First-principles data

| Crystal | Space group | Method | Computed band gap [eV] |
|---|---|---|---|
| SrZn4 | I4/mmm | HSE12 | 0.00 |